Computed values

Formula, Space group, Theory, Result
ScTiO₃, #148, r2SCAN, volume of the unit cell (hexagonal axes) 332.7 Å³; number of atoms in the cell 30
CaMg₃La₂, #123, r2SCAN+SOC, unit-cell volume (6 atoms) 189.5 Å³; volume per atom 31.58 Å³